First-principles data

beta-PtO₂, conduction-band electrons; HSE06 with spin–orbit coupling; maximum S²σ/τ at room temperature 42 ×10¹⁰ W/(m K² s); maximum S²σ/τ at 600 K 88 ×10¹⁰ W/(m K² s); maximum S²σ/τ at 900 K 120 ×10¹⁰ W/(m K² s)
orthorhombic AgTaO₃, conduction-band electrons; HSE06 with spin–orbit coupling; (PF/τ)_max (300 K, abs(S) ≥ 100 μV/K) 25 ×10¹⁰ W/(m K² s)
kilchoanite (Ca₃Si₂O₇), conduction-band electrons; HSE06 with spin–orbit coupling; maximum S²σ/τ at room temperature 2.9 ×10¹⁰ W/(m K² s); maximum S²σ/τ at 600 K 7.9 ×10¹⁰ W/(m K² s); maximum S²σ/τ at 900 K 13 ×10¹⁰ W/(m K² s)
Ag2HgGeS4 (I-42m), holes; HSE06 with spin–orbit coupling; maximum S²σ/τ at room temperature 20 ×10¹⁰ W/(m K² s); maximum S²σ/τ at 600 K 50 ×10¹⁰ W/(m K² s); maximum S²σ/τ at 900 K 67 ×10¹⁰ W/(m K² s)
ordered In₀.₅Al₀.₅Sb (I4̄2d), conduction-band electrons; r2SCAN with spin–orbit coupling (remark: The undoped crystal's own electrons and holes change the coefficient by 10 μV/K or more up to 10¹⁸ per cm³ at 900 K, and the second set's often at heavier doping and lower temperature too. Those values hang on the gap, and on giving electrons and holes the same relaxation time. r2SCAN usually makes a gap too narrow. HSE06 gives these bands a gap of 1.15 eV); (PF/τ)_max (300 K, abs(S) ≥ 100 μV/K) 13 ×10¹⁰ W/(m K² s); (PF/τ)_max (600 K, abs(S) ≥ 100 μV/K) 52 ×10¹⁰ W/(m K² s)
HgInPSe (R3m), conduction-band electrons; r2SCAN with spin–orbit coupling (remark: The undoped crystal's own electrons and holes change the coefficient by 10 μV/K or more up to 10¹⁸ per cm³ at 600 K and up to 10¹⁸ at 900 K, and the second set's often at heavier doping and lower temperature too. Those values hang on the gap, and on giving electrons and holes the same relaxation time. r2SCAN usually makes a gap too narrow. HSE06 gives these bands a gap of 0.55 eV); (PF/τ)_max (600 K, abs(S) ≥ 100 μV/K) 2.0 ×10¹⁰ W/(m K² s); (PF/τ)_max (900 K, abs(S) ≥ 100 μV/K) 3.8 ×10¹⁰ W/(m K² s)
RbErS2 (R-3m), holes; HSE06; maximum S²σ/τ at room temperature 12 ×10¹⁰ W/(m K² s); maximum S²σ/τ at 600 K 25 ×10¹⁰ W/(m K² s); maximum S²σ/τ at 900 K 43 ×10¹⁰ W/(m K² s)
YPt₂B (P6₂22), p-type conduction; r2SCAN with spin–orbit coupling (remark: The undoped crystal's own electrons and holes change the coefficient by 10 μV/K or more up to 10²¹ per cm³ at 300 K, up to 10²¹ at 600 K and up to 10²¹ at 900 K, and the second set's often at heavier doping and lower temperature too. Those values, of which some even have their sign reversed, hang on the overlap, and on giving electrons and holes the same relaxation time. r2SCAN can close a real gap. HSE06 gives these bands no gap); maximum S²σ/τ at room temperature 0.63 ×10¹⁰ W/(m K² s); maximum S²σ/τ at 600 K 1.1 ×10¹⁰ W/(m K² s); maximum S²σ/τ at 900 K 0.26 ×10¹⁰ W/(m K² s)
MoAl₃ (C2/m), conduction-band electrons; HSE06 with spin–orbit coupling; maximum S²σ/τ at room temperature 7.5 ×10¹⁰ W/(m K² s); maximum S²σ/τ at 600 K 24 ×10¹⁰ W/(m K² s); maximum S²σ/τ at 900 K 41 ×10¹⁰ W/(m K² s)
NASICON-type Li₃In₂(PO₄)₃ (R3̄), p-type conduction; r2SCAN with spin–orbit coupling (remark: The holes are so heavy that they may hop rather than move in bands, which the calculation assumes); maximum S²σ/τ at room temperature 5.3 ×10¹⁰ W/(m K² s); maximum S²σ/τ at 600 K 5.8 ×10¹⁰ W/(m K² s); maximum S²σ/τ at 900 K 6.2 ×10¹⁰ W/(m K² s)
Mg₂ZnCrN₄ (I4̄2m), p-type conduction; r2SCAN with spin–orbit coupling (remark: The undoped crystal's own electrons and holes change the coefficient by 10 μV/K or more up to 10¹⁹ per cm³ at 900 K, and the second set's often at heavier doping and lower temperature too. Those values hang on the gap, and on giving electrons and holes the same relaxation time. r2SCAN usually makes a gap too narrow. HSE06 gives these bands a gap of 1.91 eV); maximum S²σ/τ at room temperature 31 ×10¹⁰ W/(m K² s); maximum S²σ/τ at 600 K 59 ×10¹⁰ W/(m K² s); maximum S²σ/τ at 900 K 73 ×10¹⁰ W/(m K² s)
Ca₂Sb₂O₂Se₃ (C2/m), conduction-band electrons; HSE06 with spin–orbit coupling; (PF/τ)_max (300 K, abs(S) ≥ 100 μV/K) 9.1 ×10¹⁰ W/(m K² s); (PF/τ)_max (600 K, abs(S) ≥ 100 μV/K) 53 ×10¹⁰ W/(m K² s)